DFT results

r²SCAN run on Co4NiPtCu2 (space group P2/m) finished: unit-cell volume = 93.93 Å³, number of formula units Z = 1, volume per atom = 11.74 Å³
GGA-PBE run on CdPtSe2 (space group P-3m1) finished: unit cell volume (4 atoms) = 103.5 Å³, volume per atom = 25.88 Å³
GGA-PBEsol run on Ag3ZrF7 (space group R3m) finished: volume of the unit cell (hexagonal axes) = 455.6 Å³, number of atoms in the cell = 33, volume per atom = 13.81 Å³
r²SCAN run on BeTi4O9 (space group C2/c) finished: cell volume V = 566.2 Å³, number of formula units Z = 4